DFT results

With HISS+SOC, we obtain for CsK4CuO2S [P4/mmm] a softest optical mode frequency at q = 0 (negative if unstable) of 47.21 cm-1.

With HSE06+D3(BJ), we obtain for H₄SnP₂F₂ [C2/m, No. 12] (-3% equibiaxial strain in (001), other strain components zero) a softest optical mode frequency at q = 0 (negative if unstable) of 62.75 cm-1.

Calculations on ZnPb₂SnTe₄ [P2/m, No. 10] with r2SCAN yield a softest optical mode frequency at q = 0 (negative if unstable) of -55.96 cm-1.

With r2SCAN, we obtain for SnZrCl₆ [R3̄, No. 148] a softest optical mode frequency at q = 0 (negative if unstable) of 39.54 cm-1.

Calculations on ScNbCo₄ [F4̄3m, No. 216] with PET-OMat-S (machine-learned potential) yield a softest optical mode frequency at q = 0 (negative if unstable) of 108.1 cm-1.

Calculations on CsInSe2 [I-4m2] (on the lattice of CsInTe2) with SG4 yield a softest optical mode frequency at q = 0 (negative if unstable) of 27.43 cm-1.

Calculations on InFeVBr₆ [P312, No. 149] with PBEsol (remark: not the ground state) yield a softest optical mode frequency at q = 0 (negative if unstable) of 39.68 cm-1.

With r2SCAN, we obtain for GeSi₆C [R3m, No. 160] (under uniaxial strain of +1.6% in the [11̄00] direction) a softest optical mode frequency at q = 0 (negative if unstable) of 91.06 cm-1.

With SevenNet-l3i5 (machine-learned potential), we obtain for PdAu₄Sn [C2/m, No. 12] (+2.25% biaxial strain parallel to (010)) a softest optical mode frequency at q = 0 (negative if unstable) of 29.95 cm-1.